Computed values

## hexagonal Li3Ca3Bi2Sb in P-62m, hexagonal
r²SCAN+rVV10 shifted to the HSE06 gap results
refractive index at long wavelengths: 3.12
electronic permittivity: 9.74
refractive index at 589 nm: 3.95
birefringence at long wavelengths: 0.021
birefringence at 589 nm: 0.379
onset of direct absorption at 1 per μm: 1.50 eV

## cubic Cs2Sn2O3 in I2_13, cubic
r²SCAN+rVV10 shifted to the HSE06 gap results
refractive index at long wavelengths: 2.07
electronic permittivity: 4.29
refractive index at 589 nm: 2.30
onset of direct absorption at 1 per μm: 2.17 eV
calculated onset above band gap: 0.03 eV
onset of direct absorption at 10 per μm: 3.19 eV